{"compound": "CaLaAlO4", "space_group": "Pnma", "method": "r2SCAN+U, at the ground state's structure", "estimated depth of Ce³⁺'s 5d level below the conduction band [eV]": 0.04}
{"compound": "Lu2OCl4", "space_group": "P42/n", "method": "r2SCAN+U, at the ground state's structure", "estimated depth of Ce³⁺'s 5d level below the conduction band [eV]": 1.25}
{"compound": "GdInBr6", "space_group": "C2", "method": "r2SCAN+U, at the ground state's structure", "estimated depth of Ce³⁺'s 5d level below the conduction band [eV]": 0.05}